Simulation summary

[r2SCAN meta-GGA] Zr2Pd4Au3 intermetallic (space group C2/m, monoclinic): plasma energy ħω_p = 3.42 eV, √⟨v_F²⟩ = 4.26 ×10⁵ m/s, ρλ = 19.1 ×10⁻¹⁶ Ω m², lowest plasma frequency ωp = 3.06 eV, ħω_p (max) = 3.73 eV, ρλ along the most favorable axis = 16.2 ×10⁻¹⁶ Ω m²
[r2SCAN+rVV10] potassium manganese uranium selenide K3Mn2USe6 (space group C2/m, monoclinic): computed minimum direct band gap = 0.68 eV, computed Eg^SOC = 0.50 eV
[r2SCAN meta-GGA] LaY2HfN4 (space group P2/m): Re εr at 633 nm wavelength = 3.4, imaginary relative permittivity (2nk) at 633 nm = 0.79
[r2SCAN meta-GGA] La2N3NbO3Ti (space group R3, rhombohedral): electronic part of the relative permittivity (εel) = 8.61, min ω_opt(Γ) = -45 cm^-1, maximum zone-center phonon frequency with LO-TO splitting = 928 cm^-1